DFT results

According to r2SCAN+rVV10, PtTe2I (C2/m) has a distance to the convex hull of 7 meV/atom, an atomization energy per atom of 3.50 eV per atom, a density of states at the Fermi level of 0.43 per eV per atom, a band-structure Sommerfeld coefficient γ_band of 4.04 mJ/(mol K²), a density ρ of 8.61 g cm⁻³ and an E_form (SOC) of -0.341 eV per atom.

At the DFT-r2SCAN level, HfTiTaNb (P4mm) shows a distance to the convex hull of 67 meV/atom, an atomization energy per atom of 6.30 eV per atom, a density of states at the Fermi level of 1.14 per eV per atom, a band-structure Sommerfeld coefficient γ_band of 10.72 mJ/(mol K²), a density ρ of 10.91 g cm⁻³ and an E_form (SOC) of 0.054 eV per atom.

According to DFT-r2SCAN, the tantalum gallium aluminum carbide Ta4GaAlC2 (P-6m2) has a distance to the convex hull of 4 meV/atom, an atomization energy per atom of 7.27 eV per atom, a density of states at the Fermi level of 0.34 per eV per atom, a band-structure Sommerfeld coefficient γ_band of 6.32 mJ/(mol K²), a density ρ of 12.34 g cm⁻³ and an E_form (SOC) of -0.586 eV per atom.

According to DFT-r2SCAN, δ3-MoN has a distance to the convex hull of 33 meV/atom, an atomization energy per atom of 5.72 eV per atom, a density of states at the Fermi level of 0.34 per eV per atom, a band-structure Sommerfeld coefficient γ_band of 1.60 mJ/(mol K²) and a density ρ of 9.09 g cm⁻³. In experiments on MoN (phase not stated), the density is 9180 kg/m³.

According to DFT-r2SCAN, the zirconium titanium zinc carbide ZrTi2ZnC (P4/mmm) has a distance to the convex hull of 55 meV/atom, an atomization energy per atom of 5.35 eV per atom, a density of states at the Fermi level of 0.43 per eV per atom, a band-structure Sommerfeld coefficient γ_band of 5.10 mJ/(mol K²) and a density ρ of 5.61 g cm⁻³.

According to DFT-r2SCAN, the Tb-Al compound Tb2Al (Pnma) has a distance to the convex hull of 0.0 meV/atom, a density of states at the Fermi level of 0.77 per eV per atom, a band-structure Sommerfeld coefficient γ_band of 5.46 mJ/(mol K²) and a density ρ of 7.19 g cm⁻³.

At the r2SCAN+rVV10 level, the barium rhodium germanide Ba2RhGe (R3m) shows a distance to the convex hull of 51 meV/atom, an atomization energy per atom of 4.13 eV per atom, a density of states at the Fermi level of 1.00 per eV per atom, a band-structure Sommerfeld coefficient γ_band of 9.40 mJ/(mol K²) and a density ρ of 5.17 g cm⁻³.

At the DFT-r2SCAN level, V3NiGa4 (Pmn21) shows a distance to the convex hull of 98 meV/atom, an atomization energy per atom of 3.99 eV per atom, a density of states at the Fermi level of 0.38 per eV per atom, a band-structure Sommerfeld coefficient γ_band of 7.28 mJ/(mol K²) and a density ρ of 7.34 g cm⁻³.